Calculated properties

With PBEsol, we obtain for In2Sc3GaN6 (Pm) an electron band mass of 0.27 mₑ. Calculations on kesterite CdCu₂GeSe₄ with PBEsol yield a R(589 nm) of 27.29 %, a 589 nm refractive index of 2.929, an absorption index k at 589 nm of 0.822, a 193 nm refractive index of 1.915 and an absorption index k at 193 nm of 2.127. Calculations on TlCrP₂O₇ (P2₁/c, No. 14) with r2SCAN+U yield an effective mass of electrons along the crystallographic b axis of 2.2 mₑ and an a-axis electron effective mass of 7.0 mₑ. Calculations on Ca2CuGeSi2 (Fmmm) with r2SCAN yield an interband ε_2 at 0.5 eV of 13, an interband ε_2 at 0.75 eV of 15, an interband ε_2 at 1 eV of 18, an interband ε_2 at 1.25 eV of 9.3, an interband ε_2 at 1.5 eV of 8.0 and an interband ε_2 at 2 eV of 14. With r2SCAN+rVV10, we obtain for rubidium niobium chloride (Rb₂NbCl₆) (Fm3̄m, No. 225) an n-type DOS effective mass of 2.6 mₑ, a 300 K effective density of conduction-band states N_C of 1.1e+20 cm^-3, a splitting between the lowest CB and the next like-spin CB of 0.00 eV, a ΔE from CBM to opposite-spin CBM of 0.46 eV, an effective mass of a hole (m*_h) of 5.9 mₑ and an effective hole mass for density of states calculations of 8.4 mₑ. With r2SCAN, we obtain for Ta₅NbMo₆ intermetallic (Immm, No. 71) a CIELAB lightness of 77, a CIELAB red-green coordinate a* of 3, a b* of 1 and a CIELAB chroma of 3. Calculations on half-Heusler TaCoSn (F-43m) (temperature: 300, bands: hse06, carriers: holes, doping: 19) with r2SCAN's bands fitted to HSE06's (with spin-orbit coupling) yield a HSE06+SOC band gap of the bands used of 1.44 eV. With HSE06+SOC, we obtain for electrons in tetragonal Ruddlesden-Popper Sr3Hf2O7 (I4/mmm) a thermoelectric power (TEP) at 600 K with doping of 1e+18 per cubic centimetre of -541 uV/K, a thermoelectric power (TEP) at 600 K with doping of 1e+19 per cubic centimetre of -343 uV/K, a thermoelectric power (TEP) at 600 K with doping of 1e+20 per cubic centimetre of -150 uV/K and a thermoelectric power (TEP) at 600 K with doping of 1e+21 per cubic centimetre of -62 uV/K.